MnSnRuO₆ (P4₂nm) was studied in r2SCAN+U, where its E_hull equals 46 meV atom⁻¹, its calculated density equals 6.38 g/cc and its formation energy with SOC equals -1.656 eV/atom.
Within r2SCAN meta-GGA, Ba₂H₃At (P3̄m1) is found to have an E_hull of 0.0 meV atom⁻¹, a calculated density of 5.50 g/cc and a formation energy with SOC of -0.948 eV/atom.
Within r2SCAN meta-GGA, wadeite-type potassium tetrasilicate is found to have an E_hull of 0.0 meV atom⁻¹, a cohesive energy (E_coh) of 5.92 eV/atom and a calculated density of 3.08 g/cc. Experimentally, K2Si4O9 (phase not stated) has a density of 2.335 g/cm³.
Within r2SCAN meta-GGA, BiVO₄ (bismuth vanadate) (Cmcm) is found to have an E_hull of 55 meV atom⁻¹, a cohesive energy (E_coh) of 5.11 eV/atom, a calculated density of 5.59 g/cc and a formation energy with SOC of -1.970 eV/atom. Experimentally, BiVO4 (pucherite, Pbcn) has a density of 6.69 g/cm³.